r2SCAN with HSE06 band edges gives Sb on Te's site in In6TeO12 (R-3) (in the growth that favours it most) a formation energy with Fermi level at valence band top (charge +1) of 1.77 eV, a formation energy with Fermi level at valence band top (charge 0) of 1.84 eV and a formation energy with Fermi level at valence band top (charge -1) of 2.75 eV. r2SCAN+rVV10 with HSE06 band edges gives O on Te's site in TiGeTe6 (C2/m) (site 4i at 0.37 0 0.54, in the growth that favours it most) a formation energy with Fermi level at valence band top (charge 0) of 2.29 eV and a formation energy with Fermi level at valence band top (charge -2) of 3.50 eV. r2SCAN with HSE06 band edges predicts that Al on Mg's site in Ag2MgSnS4 (I-4) (in the growth that favours it most) (remark: further charges may be stable) has a formation energy with Fermi level at valence band top (charge +1) of -0.66 eV and a formation energy with Fermi level at valence band top (charge -1) of 3.35 eV. r2SCAN+rVV10 with HSE06 band edges gives Cd-site In (InCd) in ordered Mg<sub>0.2</sub>Cd<sub>0.8</sub>Se (I-4, tetragonal) (Δμ at the growth limit of lowest defect ΔH<sub>f</sub>) a formation energy with Fermi level at valence band top (charge +1) of -1.38 eV and a formation energy with Fermi level at valence band top (charge 0) of 0.53 eV.